Q: What does r2SCAN give for hexagonal BaEuCd₄ (No. 191)?
A: The cell volume V (6 atoms) is 180.9 Å³.

Task: estimate the PET-OMAD-S (machine-learned potential) result for Al5P4Sb (Imm2).
Answer: cell volume V 437.7 Å³ and number of atoms in the cell 20

Task: estimate the r2SCAN+U result for rhombohedral Li₂Mn(O₂)₃ (No. 148).
Answer: cell volume V (hexagonal axes, 27 atoms) 261.4 Å³

Q: What does PBEsol give for Ti4PAsBi2 (P2/m)?
A: The cell volume V is 152.6 Å³ and the number of formula units Z is 1.

Q: What does vdW-DF-C09 give for monoclinic Hf₂ZrS₃Se₃ (No. 8)?
A: The cell volume V is 414.9 Å³ and the number of formula units Z is 2.

Q: What does r2SCAN give for Cu3ScIn2O6 (C2/m)?
A: The cell volume V (Z = 2) is 321.5 Å³ and the volume per atom is 13.39 Å³.

Task: estimate the WC result for cubic Ru₇Cu (No. 225).
Answer: cell volume V (Z = 4) 425.4 Å³ and volume per atom 13.29 Å³

Q: What does EAM (force field) give for orthorhombic ordered W₀.₂₅Mo₀.₇₅ (No. 71)?
A: The cell volume V (8 atoms) is 126.0 Å³.